Calculated properties

Crystal & Symmetry & System & Theory & Remark & Result & experiment \\
\hline
Cu$_6$Sn$_5$ with 2 of 12 Cu atoms replaced by Ni & - & - & r2SCAN & - & volume change relative to the constituent elements -7.30 %; enthalpy of formation -0.0975 eV/atom; E(compound) − E(competing phases) -0.0103 eV/atom & - \\
AlPt$_6$Pd$_5$ & Immm & - & r2SCAN & - & E above hull 8 meV atom⁻¹; E$_{coh}$ 5.11 eV/atom; density of states at the Fermi level 1.22 per eV per atom; bare Sommerfeld coefficient 34.6 mJ/(mol K²); theoretical density 16.04 g cm⁻³; ΔE$_f$ with SOC -0.259 eV/atom & - \\
a-Sb$_{0.28}$Te$_{0.1}$Se$_{0.62}$ & - & - & r2SCAN+rVV10 & a learned potential made the glass & vibrational entropy at 300 K 5.50 k_B per atom; zero-point energy (ZPE) 21.4 meV atom⁻¹ & - \\
Al$_2$FeRu(110) surface & Fm$\bar{3}$m & 6.2 Å thick layer & PBEsol+DMFT & - & electronic heat capacity coefficient 55.28 mJ/(mol K²) & - \\
AlIr$_3$La$_2$ & R$\bar{3}$m & - & r2SCAN & - & E above hull 13 meV atom⁻¹; E$_{coh}$ 6.34 eV/atom; density of states at the Fermi level 0.34 per eV per atom; bare Sommerfeld coefficient 4.86 mJ/(mol K²); theoretical density 12.72 g cm⁻³; ΔE$_f$ with SOC -0.848 eV/atom & - \\
Rh$_2$NiS$_2$ & Ibam & - & r2SCAN & - & E above hull 109 meV atom⁻¹; E$_{coh}$ 4.65 eV/atom; density of states at the Fermi level 0.24 per eV per atom; bare Sommerfeld coefficient 2.85 mJ/(mol K²); theoretical density 8.10 g cm⁻³ & - \\
beta-tellurium trioxide (TeO3) & - & under 6 GPa & PET-OMAD-S (machine-learned potential) & - & S(298.15 K) 67.52 J/(mol K) & TeO3 (R-3c) at ambient pressure: standard entropy = 63.48 J/(mol K) (298 K) \\
HfPdAg & C2/m & - & r2SCAN & - & E above hull 6 meV atom⁻¹; E$_{coh}$ 4.93 eV/atom; density of states at the Fermi level 0.33 per eV per atom; bare Sommerfeld coefficient 2.34 mJ/(mol K²); theoretical density 12.35 g cm⁻³; ΔE$_f$ with SOC -0.489 eV/atom & - \\
InCo$_2$La$_2$ & Immm & - & r2SCAN & - & E above hull 153 meV atom⁻¹; E$_{coh}$ 4.09 eV/atom; density of states at the Fermi level 0.96 per eV per atom; bare Sommerfeld coefficient 11.35 mJ/(mol K²); theoretical density 7.33 g cm⁻³ & - \\
scheelite-type ZnCaF$_4$ & - & - & r2SCAN, harmonic, at constant volume & - & harmonic phonon specific heat C$_{ph}$ at 298 K using the r2SCAN functional 129.0 J/(mol K) & - \\
PtCa$_2$Ge$_3$ & P6/mmm & - & r2SCAN & - & lattice vibrational entropy at 50 K 26.4 J/(mol K); lattice vibrational entropy at 100 K 81.0 J/(mol K); lattice vibrational entropy at 200 K 164.4 J/(mol K); lattice vibrational entropy at 298 K 219.6 J/(mol K); lattice vibrational entropy at 600 K 321.6 J/(mol K); lattice vibrational entropy at 1000 K 397.8 J/(mol K) & - \\
AuAgNi & P4/nmm & - & r2SCAN & - & E above hull 91 meV atom⁻¹; E$_{coh}$ 3.61 eV/atom; density of states at the Fermi level 0.62 per eV per atom; bare Sommerfeld coefficient 4.41 mJ/(mol K²); theoretical density 13.32 g cm⁻³; ΔE$_f$ with SOC 0.032 eV/atom & - \\